First-principles data

tetragonal ZnSnSb2(110) with a cubic GaN(110) overlayer / r2SCAN+rVV10 / ideal work of separation (W_sep) 1.06 J/m² / closest atomic contact across the interface 2.05 angstrom / dipole-induced potential shift at the interface -0.04 eV
orthorhombic ZrPtGe(001) with a cubic Ca(111) overlayer / r2SCAN+rVV10 / ideal work of separation (W_sep) 2.74 J/m² / closest atomic contact across the interface 2.90 angstrom / contact potential difference Φ(Ca) − Φ(ZrPtGe) -1.38 eV
trigonal PtSe2(0001) with a hexagonal MoP(0001) overlayer / r2SCAN+rVV10 / ideal work of separation (W_sep) 2.41 J/m² / closest atomic contact across the interface 2.42 angstrom / contact potential difference Φ(MoP) − Φ(PtSe2) -0.72 eV
Pm-3m HoHg(100) on P63mc CdSe(11-20) / r2SCAN+rVV10 (remark: this method failed a lab check: work of separation) / ideal work of separation (W_sep) 2.19 J/m²